Computed values

Task: estimate the PET-OMat-S (machine-learned potential) result for InGaAlN3 (space group P3m1).
Answer: unit cell volume (6 atoms) 76.51 Å³

Task: estimate the r²SCAN result for intermetallic Ti3In (space group Pmmn, orthorhombic).
Answer: unit cell volume (8 atoms) 145.8 Å³ and volume per atom 18.22 Å³

Q: What does r²SCAN give for CaMoF6 (calcium molybdenum fluoride) (space group Fm-3m, cubic)?
A: The unit cell volume (Z = 4) is 596.9 Å³ and the volume per atom is 18.65 Å³.

Q: What does PBE give for calcite-type zinc carbonate?
A: The unit cell volume (hexagonal axes, Z = 6) is 295.7 Å³.

Task: estimate the WC result for β-tridymite silica (space group P6_3/mmc, hexagonal).
Answer: unit cell volume (Z = 4) 208.7 Å³ and volume per atom 17.39 Å³

Task: estimate the PBEsol result for o-zirconium(IV) nitride.
Answer: unit cell volume 339.8 Å³, number of formula units Z 4 and volume per atom 12.13 Å³

Task: estimate the HSE06 result for CsNaS (space group Pnma).
Answer: unit cell volume 358.2 Å³ and number of atoms in the cell 12

Q: What does SevenNet-l3i5 (machine-learned potential) give for Cs2PbSnI6 (cesium lead tin iodide) (space group P4/m, tetragonal)?
A: The unit cell volume is 498.7 Å³ and the number of formula units Z is 1.